DFT results

compound & space group & system & theory & remark & result \\
\hline
La$_{5}$YO$_{9}$ & P31m & - & GGA-PBEsol & - & elastic constant C13 88.47 GPa; elastic constant C33 140.0 GPa; elastic constant C44 65.56 GPa; Poisson's ratio (Hill average) 0.346; longitudinal speed of sound in a polycrystal 5.282 km/s; transverse speed of sound in a polycrystal 2.565 km/s \\
SrLaAu2 & Fm-3m & - & r²SCAN & - & states at the Fermi level 0.77 per eV per atom \\
WO$_{3}$ (tungstia) & P4/nmm & under +3% shear between [001] and [110] & vdW-DF3-opt1 & - & lowest optical phonon at the zone centre (negative if imaginary) -158.7 cm⁻¹ \\
ZrWO4 & I41/amd & - & r2SCAN+U & - & bulk modulus 279 GPa \\
LaZnPN & R3m & - & HSE & - & lowest optical phonon at the zone centre (negative if imaginary) 83.36 cm⁻¹ \\
MgCdTe$_{2}$ & Pmn2$_{1}$ & point defect v$_\text{Mg}$, growth conditions giving the lowest defect formation energy & r2SCAN+rVV10 with HSE06 band edges & further charges may be stable & formation energy with Fermi level in mid gap 1.25 eV \\
SrNiPdIn5 & Imm2 & - & r²SCAN & - & mean Bader basin volume (Sr) 21.2 Å³; mean Bader basin volume (Ni) 18.1 Å³; mean Bader basin volume (Pd) 23.7 Å³; mean Bader basin volume (In) 24.0 Å³ \\
ordered LaAgAl$_{0.5}$In$_{0.5}$Ga$_2$ & Pmm2 & - & MACE-MPA-0 (machine-learned potential) & - & shear modulus (Hill average) 29.80 GPa; Young's modulus (Hill average) 77.91 GPa; Poisson's ratio (Hill average) 0.307; longitudinal speed of sound in a polycrystal 3.936 km/s; transverse speed of sound in a polycrystal 2.076 km/s; elastic Debye temperature 246.8 K \\
Nb(110)–HfO$_{2}$(210) (polar orthorhombic hafnia type) interface & - & - & r2SCAN+rVV10 & this method failed a lab check: a work of adhesion's change between two substrates & work of separation 1.73 J/m²; work of adhesion (at most twice the metal's surface energy) 1.73 J/m²; contact angle 108 degrees \\
E-phase TiNiSi & - & - & HSE06+SOC & - & undoped conductivity over relaxation time (c, 300 K) 14 ×10¹⁸ per Ω m s; undoped conductivity over relaxation time (c, 600 K) 21 ×10¹⁸ per Ω m s; undoped conductivity over relaxation time (c, 900 K) 28 ×10¹⁸ per Ω m s \\
LaMnCoGe$_{2}$ & I$\bar{4}$m2 & - & r²SCAN & - & field gradient Vzz (Ge) 9.95 ×10²¹ V/m²; field gradient's asymmetry (Ge) 0.65; quadrupole coupling size (Ge) 47.2 MHz; highest NQR line (Ge) 7.58 MHz \\
KGaP4O12 & C2/m, No. 12 & for T = 300 K & r²SCAN & - & isochoric heat capacity 1.82 MJ/(m³ K) \\
SrNi(SO$_{4}$)$_{2}$ & R$\bar{3}$ & - & r2SCAN+U and HSE06 & - & electronic permittivity 2.82; ionic permittivity 5.22; refractive index 1.68; birefringence 0.023; reflectance below the gap 0.064; electronic polarisability 12.6 Å³ per formula unit \\
Rb2BaHg2S4 & C2/m & - & r2SCAN+rVV10 & - & mean electron mass 0.30 electron masses \\
Pm-3m VIr3(111) on P6222 NbSi2(0001), fit 2 & - & - & r2SCAN+rVV10 & - & work of separation 5.50 J/m²; shortest distance across 2.38 Å; contact potential 1.28 eV \\
Sr$_{3}$As$_{2}$ (tristrontium diarsenide) & P$\bar{3}$m1 & - & GGA-PBEsol & - & calculated band gap 0.54 eV \\